Calculated properties

formula	space group	system	functional	valence band maximum below the vacuum level [eV]	experiment
SiSe (silicon monoselenide)	Pmna	(010)-oriented surface	r2SCAN+rVV10	4.93	-
SnO (stannous oxide)	Pmn21	(120)-oriented surface, O-terminated, with Sn beneath, from the bulk band edges	HSE06	5.26	SnO (P4/nmm): surface ionisation energy 4.65 eV (film, p-type, measured in air, photoelectron spectroscopy in air)
cotunnite-type PbBr2	Pnma	(001) surface, ending in Br over Pb, from the bulk band edges	r2SCAN+rVV10	6.66	-
Sr2V2O7 (strontium pyrovanadate)	C2/m	(11-1)-oriented surface, terminated by 2 O, with V beneath, from the bulk band edges	r²SCAN	7.34	-
MoSeS (molybdenum sulfide selenide)	P-3m1	(0001)-oriented surface, S-terminated, with Mo beneath, from the bulk band edges	r2SCAN+rVV10	5.58	-
CaS3O10 (001) surface	P21/c	terminated by O (out of 3 O), with O, S, O, 2 O (out of 3 O), SO, O, O, CaO2, 2 S, CaO2, O, O, SO, 3 O, O, S, O, O, S, O, 3 O, SO and 2 O beneath, from the bulk band edges	r²SCAN	9.19	-
CsNaPtAs2 (100) surface	Cmcm	10.2 Å film	AM05	1.49	-
alpha-TeVO4 (001) surface	-	12.1 Å film	optPBE-vdW	4.85	-